Simulation summary

aluminum(III) oxide (R3m); HSE06; unit cell volume (hexagonal axes) 135.1 Å³; number of formula units Z 3
Sc3InAlN5 (Cm); PET-MAD-S 1.6+D3(BJ) (machine-learned potential); unit cell volume 217.6 Å³; number of formula units Z 2; volume per atom 10.88 Å³
La3YBi4 (Cmmm); HSE06; unit cell volume (16 atoms) 563.1 Å³
InGa3 (Pm-3m); r2SCAN+rVV10; unit cell volume (4 atoms) 79.00 Å³; volume per atom 19.75 Å³
sodium metaniobate (C2/c); r2SCAN; unit cell volume (Z = 8) 567.6 Å³; volume per atom 14.19 Å³
Cu2NiCo (P4/mmm); r2SCAN; unit cell volume 44.99 Å³; number of atoms in the cell 4
Heusler Cu2HfAl (Fm-3m); r2SCAN; unit cell volume 233.8 Å³; number of formula units Z 4
Ti3Nb2AlRu6 (C2/m); GAM; unit cell volume 356.0 Å³; number of formula units Z 2
Ga2Al4As3Sb3 (Pm); PBEsol; unit cell volume 309.5 Å³; number of atoms in the cell 12
Ta3WMo2 (Cmmm); r2SCAN+SOC; unit cell volume 200.5 Å³; number of formula units Z 2
Ba3CaN2O (P4/mmm); MACE-MPA-0 (machine-learned potential); unit cell volume 174.0 Å³; number of formula units Z 1
fcc cobalt metal; PBE; unit cell volume 43.91 Å³; number of atoms in the cell 4
AuPt2 (P-3m1); r2SCAN; unit cell volume (Z = 1) 48.01 Å³; volume per atom 16.00 Å³
InGaTe3 (P6_3/mmc); r2SCAN; unit cell volume (Z = 2) 322.4 Å³; volume per atom 32.24 Å³
silver metaniobate (Pbcm); r2SCAN; unit cell volume 489.6 Å³; number of formula units Z 8; volume per atom 12.24 Å³
TiC (P-6m2); MACE-MPA-0 (machine-learned potential); unit cell volume 21.39 Å³; number of atoms in the cell 2; volume per atom 10.69 Å³
α-cristobalite silicon(IV) oxide (P4_12_12); Tersoff (force field); unit cell volume 183.7 Å³; number of formula units Z 4
Ge2Sn3Si2C (Amm2); SCAN+rVV10; unit cell volume 366.1 Å³; number of formula units Z 2
Mg2CdZnS4 (I-42m); r2SCAN; unit cell volume (16 atoms) 358.4 Å³; volume per atom 22.40 Å³
Zn3SeTe2 (P3m1); PET-OMat-S+D3(BJ) (machine-learned potential); unit cell volume (Z = 2) 316.1 Å³; volume per atom 26.34 Å³
TiWAl6 (C2/m); EAM (force field) (remark: doubtful: it relaxed to a cell whose proportions differ from the given one's by over 8%); unit cell volume 269.2 Å³; number of formula units Z 2; volume per atom 16.82 Å³
LaSc2Zn (P4mm); PET-OMat-S (machine-learned potential); unit cell volume (4 atoms) 101.3 Å³
CaMn2O5 (C2/m); r2SCAN+U; unit cell volume (16 atoms) 171.8 Å³
CoB (I41/amd); r2SCAN; unit cell volume 122.7 Å³; number of atoms in the cell 16
NaTl-type LiZn; r2SCAN; unit cell volume 226.4 Å³; number of formula units Z 8
FeGeSiO6 (P2); MACE-MPA-0 (machine-learned potential); unit cell volume 154.7 Å³; number of formula units Z 1
BaAgZn2 (Fm-3m); r2SCAN; unit cell volume (Z = 4) 386.6 Å³
PdCu4Ni2 (P-1); HSE06; unit cell volume 83.68 Å³; number of formula units Z 1; volume per atom 11.95 Å³
MoFe2Al (Fm-3m); MACE-MPA-0 (machine-learned potential) (remark: not the ground state); unit cell volume 201.3 Å³; number of formula units Z 4
PdNi4 (R-3m); PBEsol; unit cell volume (hexagonal axes, Z = 3) 171.0 Å³; volume per atom 11.40 Å³
ErAlTeO6 (P-31c); r2SCAN; unit cell volume 209.5 Å³; number of atoms in the cell 18
Sr2IrAl3 (P63/mmc); r2SCAN; unit cell volume (Z = 2) 262.2 Å³